formula  symmetry  theory  remark  net magnetic moment [μB/formula unit]
LiP2VS6  P2/c  HSE06+D3(BJ)  not the ground state  2.0
RhCo  Amm2, No. 38  r2SCAN  another spin order may be lower  2.82
VTlH  P4/nmm, No. 129  r2SCAN  -  0.00
double perovskite Cs2AgAsCl6  Fm-3m  r2SCAN+rVV10  -  0.00